r²SCAN run on FePd2Pt2 in I4/mmm finished: states at the Fermi level per eV per atom of its element (Fe 3d) = 0.72, states at the Fermi level per eV per atom of its element (Pd 4d) = 0.93, states at the Fermi level per eV per atom of its element (Pt 5d) = 0.50
r²SCAN+rVV10 run on Li3Sr2HgSb4 in P-4m2 finished: states at the Fermi level per eV per atom of its element (Sr 4d) = 0.033, states at the Fermi level per eV per atom of its element (Hg 5d) = 0.001, states at the Fermi level per eV per atom of its element (Sb 5s) = 0.017, states at the Fermi level per eV per atom of its element (Sb 5p) = 0.14
r²SCAN run on Sc5Ta in Amm2 finished: states at the Fermi level per eV per atom of its element (Sc 3d) = 0.87, states at the Fermi level per eV per atom of its element (Ta 5d) = 0.70
r²SCAN run on ordered In1.5Ga1.5Sn4 in Immm finished: states at the Fermi level per eV per atom of its element (In 5s) = 0.14, states at the Fermi level per eV per atom of its element (In 5p) = 0.34, states at the Fermi level per eV per atom of its element (Ga 4s) = 0.13, states at the Fermi level per eV per atom of its element (Ga 4p) = 0.23, states at the Fermi level per eV per atom of its element (Sn 5s) = 0.078, states at the Fermi level per eV per atom of its element (Sn 5p) = 0.45
r²SCAN run on InSn3 in P-6m2 finished: states at the Fermi level per eV per atom of its element (In 5s) = 0.14, states at the Fermi level per eV per atom of its element (In 5p) = 0.31, states at the Fermi level per eV per atom of its element (Sn 5s) = 0.087, states at the Fermi level per eV per atom of its element (Sn 5p) = 0.46
r²SCAN+rVV10 run on K8BaSe6 in I-42m finished: states at the Fermi level per eV per atom of its element (Ba 5d) = 0.099, states at the Fermi level per eV per atom of its element (Se 4p) = 0.57
r²SCAN run on Au12Zn6Ge in R-3 finished: states at the Fermi level per eV per atom of its element (Au 5d) = 0.072, states at the Fermi level per eV per atom of its element (Zn 3d) = 0.005, states at the Fermi level per eV per atom of its element (Ge 4s) = 0.080, states at the Fermi level per eV per atom of its element (Ge 4p) = 0.50
r²SCAN run on MnCo2Ni8 in C2/m finished: states at the Fermi level per eV per atom of its element (Mn 3d) = 0.26, states at the Fermi level per eV per atom of its element (Co 3d) = 0.89, states at the Fermi level per eV per atom of its element (Ni 3d) = 0.70
r²SCAN run on ZnTi2Se4 in Fd-3m finished: states at the Fermi level per eV per atom of its element (Zn 3d) = 0.006, states at the Fermi level per eV per atom of its element (Ti 3d) = 1.27, states at the Fermi level per eV per atom of its element (Se 4p) = 0.10
r²SCAN run on Ti6Al2N in I4/mmm finished: states at the Fermi level per eV per atom of its element (Ti 3d) = 1.15, states at the Fermi level per eV per atom of its element (Al 3p) = 0.14, states at the Fermi level per eV per atom of its element (N 2p) = 0.12
r²SCAN run on Mo2Rh3Pt3 in Pm finished: states at the Fermi level per eV per atom of its element (Mo 4d) = 1.48, states at the Fermi level per eV per atom of its element (Rh 4d) = 1.27, states at the Fermi level per eV per atom of its element (Pt 5d) = 0.74
r²SCAN+rVV10 run on Ba3InN in C2/m finished: states at the Fermi level per eV per atom of its element (Ba 5d) = 0.24, states at the Fermi level per eV per atom of its element (In 5s) = 0.015, states at the Fermi level per eV per atom of its element (In 5p) = 1.01, states at the Fermi level per eV per atom of its element (N 2p) = 0.086